Computed values

Within PBEsol, NiAgAl2 (R3m) is found to have a volume of the conventional unit cell (hexagonal axes) of 173.9 Å³ and a number of formula units Z of 3.
Within HSE06, Mn3Se4 (Fd-3m) (remark: not the ground state) is found to have a unit-cell volume (56 atoms) of 1285 Å³.
PtInSb (F-43m) was studied in r2SCAN+rVV10, where its unit cell volume (Z = 4) equals 268.2 Å³.
L10 PtPd was studied in PBE, where its volume of the unit cell equals 30.77 Å³ and its number of formula units Z equals 1.
potassium cuprate(III) (KCuO2) (Cmcm) was studied in r2SCAN+U, where its cell volume (16 atoms) equals 276.2 Å³ and its volume per atom equals 17.26 Å³.
Within r2SCAN, NaCuAgPS4 (I-4) is found to have a unit cell volume (16 atoms) of 329.0 Å³.
Within r2SCAN+rVV10, enargite-type copper(I) tetrathiophosphate is found to have a unit cell volume (Z = 2) of 270.9 Å³.
Within PBE+U, Ag6Mn2O7 (P2/c) is found to have a unit-cell volume (Z = 2) of 450.0 Å³.
Within EAM (force field), Fe2PtNi4 (Cm) is found to have a unit cell volume (14 atoms) of 158.8 Å³.
Zn3Sn3Se5Te (C2/m) was studied in PBEsol, where its unit-cell volume (24 atoms) equals 557.6 Å³ and its volume per atom equals 23.23 Å³.
Within r2SCAN+D4, GeAs2Te4 (R-3m) is found to have a cell volume (hexagonal axes, 21 atoms) of 580.4 Å³.
Within PBE, ZrTiNb2B8 (Cmmm) is found to have a unit-cell volume (24 atoms) of 224.4 Å³ and a volume per atom of 9.350 Å³.
Ho4NiGa12 (Im-3m) was studied in r2SCAN, where its unit cell volume (34 atoms) equals 607.9 Å³.
Within PBE+D3(BJ), ScBN2 (Cm) is found to have a cell volume V (Z = 6) of 241.4 Å³.
Nb4MoRu3 (Im-3m) was studied in PBE, where its unit cell volume (Z = 2) equals 258.2 Å³ and its volume per atom equals 16.14 Å³.
Within r2SCAN, lead metaarsenite (PbAs2O4) (P21/c) is found to have a volume of the conventional unit cell of 488.3 Å³ and a number of formula units Z of 4.
CoSF (P3m1) was studied in rVV10, where its conventional cell volume (Z = 1) equals 41.60 Å³ and its volume per atom equals 13.87 Å³.
In2SeS (R3m) was studied in PET-OMAD-S+D3(BJ) (machine-learned potential), where its volume of the unit cell (hexagonal axes) equals 311.3 Å³ and its number of formula units Z equals 3.
Within r2SCAN, CsSc2Zr2N5 (R-3m) is found to have a conventional cell volume (hexagonal axes, Z = 3) of 416.7 Å³.
Within AM05, RbCuMgS2 (Cmme) is found to have a conventional cell volume (20 atoms) of 487.9 Å³.
Cu3Sn (Pm-3m) was studied in PET-OMAD-S (machine-learned potential), where its unit cell volume (4 atoms) equals 55.33 Å³.
Y2ZnIn (Fm-3m) was studied in r2SCAN+SOC, where its volume of the conventional unit cell equals 395.2 Å³, its number of atoms in the cell equals 16 and its volume per atom equals 24.70 Å³.
Within MEAM (force field), hcp cobalt metal is found to have a volume of the unit cell of 22.10 Å³ and a number of atoms in the cell of 2.
CsGdO2 (P63/mmc) was studied in PBEsol, where its volume of the unit cell (8 atoms) equals 148.0 Å³.
Sr4Ir4TlCdSi2 (I4mm) was studied in HSE06, where its cell volume V equals 588.5 Å³ and its number of atoms in the cell equals 24.
Sc3Se2O2 (C2/m) was studied in SevenNet-l3i5 (machine-learned potential), where its volume of the conventional unit cell equals 234.1 Å³, its number of formula units Z equals 2 and its volume per atom equals 16.72 Å³.
Within HSE06, Ni3Ga (I4/mmm) is found to have a unit cell volume of 88.87 Å³ and a number of atoms in the cell of 8.
Al3BN4 (P-43m) was studied in SevenNet-l3i5 (machine-learned potential), where its unit cell volume (8 atoms) equals 75.07 Å³.
Within r2SCAN, MoRuCo (P63/mmc) is found to have a unit-cell volume of 78.13 Å³ and a number of formula units Z of 2.
Within LDA, InGaP2 (P3m1) is found to have a cell volume of 88.65 Å³, a number of formula units Z of 1 and a volume per atom of 22.16 Å³.
Li6AsBi (P-6m2) was studied in HSE06, where its unit cell volume (8 atoms) equals 145.9 Å³.
Within rigid-ion Morse (force field), ScZnAlO4 (R3m) is found to have a cell volume V (hexagonal axes, 21 atoms) of 223.7 Å³.